DFT results

Q: What does GGA-PBEsol give for Hf4VCr2N7 (C2/m)?
A: The conventional cell volume is 292.1 Å³ and the number of atoms in the cell is 28.